First-principles data

compound & symmetry & system & functional & remark & result \\
\hline
CaAg$_{2}$Ga & Pnma & - & DFT (r2SCAN) & - & states at the Fermi level per eV per atom of its element (Ca 3d) 0.30; states at the Fermi level per eV per atom of its element (Ag 4d) 0.047; states at the Fermi level per eV per atom of its element (Ga 4s) 0.024; states at the Fermi level per eV per atom of its element (Ga 4p) 0.57 \\
non-crystalline aluminum silicon magnesium phosphorus oxide (Al$_{0.4}$Si$_{0.3}$Mg$_{0.23}$P$_{0.07}$O$_{1.605}$) & - & - & r2SCAN+rVV10 & a learned potential made the glass; this method failed its lab check; its conductivities tend to be low & Allen-Feldman thermal conductivity (100 K) 0.496 W/(m K); Allen-Feldman thermal conductivity (150 K) 0.736 W/(m K); Allen-Feldman thermal conductivity (200 K) 0.907 W/(m K); Allen-Feldman thermal conductivity (250 K) 1.03 W/(m K); Allen-Feldman thermal conductivity (400 K) 1.23 W/(m K); Allen-Feldman thermal conductivity (500 K) 1.30 W/(m K) \\
Nb$_{4}$Sn$_{2}$C & Pbam & - & DFT (r2SCAN) & - & mean Bader basin volume (Nb) 16.2 Å³; mean Bader basin volume (Sn) 24.0 Å³; mean Bader basin volume (C) 11.8 Å³ \\
KTaCl$_{6}$ & C2/c & - & r2SCAN+rVV10 & - & quadrupole coupling size (Ta) 30.3 MHz; highest NQR line (Ta) 5.97 MHz \\
V$_{3}$Mo$_{8}$ & C2/m & - & DFT (r2SCAN) & - & plasma frequency 6.75 eV; rms Fermi velocity 7.15 ×10⁵ m/s; resistivity times mean free path 8.29 ×10⁻¹⁶ Ω m²; lowest plasma frequency 6.37 eV; highest plasma frequency 7.14 eV; resistivity times mean free path along best axis 7.63 ×10⁻¹⁶ Ω m² \\
RbV(SO$_{4}$)$_{2}$ & P-3 & - & hybrid DFT (HSE06) & - & calculated least direct gap 3.45 eV \\
Cd2(PO4)F & C2/c & - & DFT (r2SCAN) & - & field gradient Vzz (P) 0.51 ×10²¹ V/m²; field gradient's asymmetry (P) 0.36; field gradient Vzz (F) 2.80 ×10²¹ V/m²; field gradient's asymmetry (F) 0.40 \\
Eu2TcH6 & Fm-3m & - & DFT (r2SCAN) & - & magnetic moment 1.44 μB/atom \\
BiSe2 & C2/m & - & r2SCAN+rVV10 & - & layer electron affinity 4.16 eV; layer thickness between outermost nuclei 3.35 Å; layer spacing in the crystal 5.58 Å; shortest contact between layers 3.19 Å \\
CaSnF$_{6}$ & Fm-3m & mobile holes (h⁺) & r2SCAN + spin-orbit coupling & The holes are so heavy that they may hop rather than move in bands, which the calculation assumes & highest power factor over relaxation time (300 K) 27 ×10¹⁰ W/(m K² s); highest power factor over relaxation time (600 K) 30 ×10¹⁰ W/(m K² s); highest power factor over relaxation time (900 K) 29 ×10¹⁰ W/(m K² s) \\
SrBr$_{2}$·H$_{2}$O & Pnma & - & DFT (r2SCAN) & - & vibrational free energy (50 K) 121 meV/atom; vibrational free energy (100 K) 116 meV/atom; vibrational free energy (200 K) 97 meV/atom; vibrational free energy (298 K) 70 meV/atom; vibrational free energy (600 K) -49 meV/atom; vibrational free energy (1000 K) -256 meV/atom \\
InHfS$_{2}$ & R-3m & - & DFT (r2SCAN) & - & absorption of a small sphere in water (400 to 700 nm) 25 μm²/μm³; absorption of a small sphere in water (700 to 1350 nm) 6.1 μm²/μm³ \\
Fd-3m Lu2Sn2O7(110) on Pca21 HfO2(110) & - & - & r2SCAN+rVV10 & - & work of separation 2.08 J/m²; shortest distance across 1.97 Å; interface dipole -0.343 eV \\
P-3m1 Co2AlSi2(01-11) on P-4m2 InGaP2(100) [zincblende (110)] & - & - & r2SCAN+rVV10 & - & shortest distance across 2.30 Å; interface dipole 0.06 eV \\
WCrSi4C6 & P3m1 & - & MS0 & - & magnetic moment 0.17 μB/atom \\
TaPd & P4/nmm & uniaxial [100] strain of +2% & DFT-PBEsol & - & volume 16.2 Å³/atom \\
AgCuIn2Te4 & I-42m & - & r2SCAN+rVV10 & - & bulk over shear modulus 2.82; longitudinal sound speed 3.46 km/s; transverse sound speed 1.70 km/s; mean sound speed 1.91 km/s; Debye temperature 180 K; minimum lattice thermal conductivity 0.38 W/(m K) \\
sellaite (MgF$_{2}$) & - & chlorine dopant on a fluorine site, at the allowed chemical potentials that minimize its formation energy & r2SCAN with HSE06 band edges & - & formation energy with Fermi level at valence band top (charge +2) -0.38 eV; formation energy with Fermi level at valence band top (charge +1) -0.38 eV; formation energy with Fermi level at valence band top (charge 0) 1.30 eV \\
AgLi$_{2}$IrH$_{6}$ & P-3m1 & (0001) plane strained biaxially by -0.5% & DFT-PBEsol & - & volume 10.2 Å³/atom \\
SnSi$_{7}$ & Pm & fixed GeSi$_{7}$ cell & hybrid DFT (HSE06) & - & calculated band gap 0.30 eV \\
AlF$_{3}$ & Pm-3m & vacancy on the fluorine sublattice & r2SCAN with HSE06 band edges & The perfect crystal gains by a distortion that a defect or a carrier set off in another calculation, so it is probably unstable at 0 K, and these numbers are for the undistorted form & emission width at 300 K (hole capture at charge 0) 1.05 eV \\
Y$_{2}$Sc$_{2}$O & P4/mmm & - & DFT (r2SCAN) & - & plasma frequency 3.34 eV; rms Fermi velocity 3.01 ×10⁵ m/s; resistivity times mean free path 13.7 ×10⁻¹⁶ Ω m²; lowest plasma frequency 3.17 eV; highest plasma frequency 3.66 eV; resistivity times mean free path along best axis 11.6 ×10⁻¹⁶ Ω m² \\
zircon-type ScPO$_{4}$ & - & 600 K & DFT (r2SCAN) & - & median free path (heat carriers) 12 nm; median speed (heat carriers) 4.4 km/s; median lifetime (heat carriers) 2.2 ps \\
C15 HfW$_{2}$ & - & - & PBEsol + spin-orbit coupling & - & plasma energy 4.7 eV; root mean square Fermi speed 0.60 ×10⁶ m/s; states of both spins at Fermi level 0.42 per eV per atom; electron phonon coupling lambda 0.20; transport electron phonon coupling 0.20; phonon energy below which half of the transport coupling lies 18 meV \\